DFT results

Zr5AlSb3 [P63/mcm], neutral Al vacancy, 36-atom cell, from the pure elements; HSE (remark: doubtful: it includes the strain energy of another functional's geometry); E_f: 1.42 eV